DFT results

| Crystal | Method | Remark | Result |
|---|---|---|---|
| amorphous Ge11As6Se74Te9 | r2SCAN with HSE06's shift | a learned potential made the glass; this method failed a lab check: Tauc gap, between like materials | computed Tauc gap 1.402 eV |
| a-LaAlZrOx (La:Al:Zr = 51:34:15) | r2SCAN with HSE06's shift | a learned potential made the glass | computed Tauc gap 5.44 eV; refractive index at 633 nm 1.976 |